compound & space group & case & theory & result \\
\hline
cubic Ba$_{2}$ZnRuO$_{6}$ & Fm$\bar{3}$m & - & DFT (r2SCAN) & lightness in the CIE L*a*b* color space 58; CIELAB a* (+ red, − green) 12; CIELAB yellow-blue coordinate b* 1; CIELAB chroma C* 12 \\
Ba3Y2S6 & I4/mmm & - & DFT (r2SCAN) & conduction-band effective mass 1.01 m₀ \\
orthorhombic ZrPtAu$_{2}$ & Pmmn & (010) facet & DFT (r2SCAN) & γ$_{surf}$ 1.41 J m-2 \\
C14H12O8S4 & P-1 & - & r2SCAN+rVV10 & energy separation ΔE to the next valence band 2.00 eV \\